First-principles data

We ran LDA (VWN) on a sheet of LaPtI (space group P-3m1) (1 layer) and found that its theoretical direct band gap is 1.258 eV.
When Al2SnI6 (space group #146) (cell parameters taken from Ga2SnI6) is calculated with HSE06+D3, the theoretical direct band gap is 2.905 eV.
We ran SCAN0 on ZrSeS (space group P-4m2) and found that its theoretical direct band gap is 1.594 eV.
We ran DFT-HSE06 on K2MgGeSe4 (space group I-42m) (+1.2% biaxial strain in the (110) plane) and found that its theoretical direct band gap is 2.988 eV.